Computed values

K<sub>2</sub>Ba<sub>4</sub>Fe<sub>4</sub>Sn<sub>3</sub>O<sub>17</sub> (R32, #155)
functional: HSE06
volume of the conventional unit cell (hexagonal axes): 1494 Å³
number of formula units Z: 3
volume per atom: 16.60 Å³